Simulation summary

Task: estimate the HSE06 result for Y₂SbO₂ (No. 139) (on the lattice of Y2BiO2).
Answer: computed energy band gap 0.0 eV

Q: What does r²SCAN give for BaMg2Si2O7 (Pnma)?
A: The computed energy band gap is 5.0 eV.

Q: What does r²SCAN give for Pd₆TiCa (No. 123)?
A: The computed energy band gap is 0.0 eV.

Task: estimate the r²SCANh result for InSbTe₃ (No. 160).
Answer: computed energy band gap 0.6 eV